[DFT (PBEsol)] Ti3Mo5 (Imm2): unit cell volume = 245.4 Å³, number of formula units Z = 2, volume per atom = 15.34 Å³
[r2SCAN meta-GGA] Ge₃Pb₃C₂ (Pmm2, No. 25): unit cell volume (Z = 1) = 172.5 Å³, volume per atom = 21.56 Å³
[r2SCAN meta-GGA] SrInAlTe₄ (P4/nbm, No. 125): unit cell volume = 501.8 Å³, number of formula units Z = 2
[r2SCAN+rVV10] W5Se2 (I4/mmm): unit cell volume = 243.0 Å³, number of formula units Z = 2, volume per atom = 17.36 Å³
[PET-OMat-S (machine-learned potential)] zincblende MgTe: unit cell volume (8 atoms) = 276.3 Å³
[PET-OMat-S (machine-learned potential)] Ba₃Mg₂Hf₃Bi₁₀ (Amm2, No. 38): unit cell volume (Z = 2) = 1113 Å³
[PW91] Sr₃Hg (Fm-3m, No. 225): unit cell volume = 582.5 Å³, number of formula units Z = 4, volume per atom = 36.41 Å³
[PET-OMat-S (machine-learned potential)] KMnBr₆ (R-3, No. 148): unit cell volume (hexagonal axes) = 813.1 Å³, number of formula units Z = 3, volume per atom = 33.88 Å³
[PET-OMat-S (machine-learned potential)] V3CuAg (Fmm2): unit cell volume (Z = 4) = 280.3 Å³
[r2SCAN meta-GGA] Ta₃Re₃Si₂B (P-62m, No. 189): unit cell volume (9 atoms) = 125.2 Å³
[HSE06 hybrid DFT] BaPdAs (P-6m2, No. 187): unit cell volume (3 atoms) = 78.47 Å³
[DFT (PBEsol)] half-Heusler HfNiSn (F-43m, No. 216): unit cell volume = 219.8 Å³, number of atoms in the cell = 12, volume per atom = 18.31 Å³
[PET-OMat-S (machine-learned potential)] Cr₄AgCdSe₈ (F-43m, No. 216): unit cell volume (Z = 4) = 1255 Å³
[r2SCAN+rVV10] RbP₂N₃S (C2/m, No. 12): unit cell volume = 485.5 Å³, number of formula units Z = 4
[DFT (PBE)] spinel NiCo₂S₄: unit cell volume = 818.1 Å³, number of atoms in the cell = 56
[PET-OMAD-S (machine-learned potential)] MgMo₂Si₂ (P4/mbm, No. 127): unit cell volume = 144.3 Å³, number of formula units Z = 2